According to PBEsol against the same structure, NiAl (space group P2$_{1}$3) (compare: structure) has a relative energy ΔE$_{PBEsol}$ referenced to the lower-energy structure reported for the trial of 29 meV per atom.